## SrCa5Mg3 (P63/mcm)
r²SCAN results
E above hull: 60 meV atom⁻¹
cohesive energy: 1.93 eV/atom
density of states at the Fermi level: 0.90 per eV per atom
Sommerfeld constant without mass enhancement: 19.17 mJ/(mol K²)
density: 1.82 g cm⁻³

## WCo3Al2 (P4/mmm)
PBEsol+DMFT results
electronic heat capacity coefficient: 8.250 mJ/(mol K²)